CuAl2CrTi2S8 (Cm) was studied in r2SCAN+U and HSE06, where its electronic permittivity equals 7.46, its ionic permittivity equals 4.79, its refractive index equals 2.73, its birefringence equals 0.096, its reflectance below the gap equals 0.215 and its electronic polarisability equals 41.7 Å³ per formula unit.